Simulation summary

When LiMgBeH5 in C2/c is calculated with DFT (r2SCAN), the E_hull is 16 meV/atom, the energy of cohesion is 2.60 eV atom⁻¹ and the crystal density is 1.04 g/cm³.